r²SCAN shifted to the HSE06 gap + SOC run on YLiI4 (C2/m) finished: RI (long-wavelength limit) = 2.07, optical permittivity ε_opt = 4.28, refractive index at a wavelength of 589 nm = 2.16, Δn (long-wavelength limit) = 0.073, double refraction for 589 nm light = 0.094, Abbe no. = 16
r²SCAN+rVV10 shifted to the HSE06 gap run on C6H8N2O4 (P21/c) finished: RI (long-wavelength limit) = 1.64, optical permittivity ε_opt = 2.68, refractive index at a wavelength of 589 nm = 1.66, Δn (long-wavelength limit) = 0.284, double refraction for 589 nm light = 0.307, Abbe no. = 36
r²SCAN+rVV10 shifted to the HSE06 gap run on FrAuPuSe3 (Cmcm) finished: RI (long-wavelength limit) = 3.02, optical permittivity ε_opt = 9.10, refractive index at a wavelength of 589 nm = 2.11, Δn (long-wavelength limit) = 0.931, double refraction for 589 nm light = 1.265, direct absorption onset at α = 1 μm⁻¹ = 0.95 eV
r²SCAN shifted to the HSE06 gap run on BeSrPF (P4/nmm) finished: RI (long-wavelength limit) = 2.44, optical permittivity ε_opt = 5.94, refractive index at a wavelength of 589 nm = 2.62, Δn (long-wavelength limit) = 0.237, double refraction for 589 nm light = 0.339, direct absorption onset at α = 1 μm⁻¹ = 2.77 eV
r²SCAN+rVV10 shifted to the HSE06 gap run on Au2Na3KSb2 (Pm) finished: RI (long-wavelength limit) = 3.40, optical permittivity ε_opt = 11.6, refractive index at a wavelength of 589 nm = 3.94, Δn (long-wavelength limit) = 1.279, double refraction for 589 nm light = 2.529, direct absorption onset at α = 1 μm⁻¹ = 1.22 eV
r²SCAN+rVV10 shifted to the HSE06 gap run on NaYPuBr6 (P-31c) finished: RI (long-wavelength limit) = 2.04, optical permittivity ε_opt = 4.15, refractive index at a wavelength of 589 nm = 1.74, Δn (long-wavelength limit) = 0.266, double refraction for 589 nm light = 0.063, direct absorption onset at α = 1 μm⁻¹ = 1.50 eV
r²SCAN+U+rVV10 shifted to the HSE06 gap run on InMnF3 (P-1) finished: RI (long-wavelength limit) = 2.03, optical permittivity ε_opt = 4.14, refractive index at a wavelength of 589 nm = 2.29, Δn (long-wavelength limit) = 0.519, double refraction for 589 nm light = 0.941, direct absorption onset at α = 1 μm⁻¹ = 2.66 eV
r²SCAN+rVV10 shifted to the HSE06 gap run on Sn2TeSe6 (C2/m) finished: RI (long-wavelength limit) = 3.64, optical permittivity ε_opt = 13.2, refractive index at a wavelength of 589 nm = 3.35, Δn (long-wavelength limit) = 0.362, double refraction for 589 nm light = 0.223, direct absorption onset at α = 1 μm⁻¹ = 1.37 eV